DFT results

According to r²SCAN+rVV10, Cs2LiGdCl6 (Fm-3m) (remark: the magnetic order is undecided) has a magnetic moment of 7.0 μB per formula unit. At the DFT-r2SCAN level, Hf6Al2O (No. 225) shows a magnetic moment of 0.00 μB per formula unit.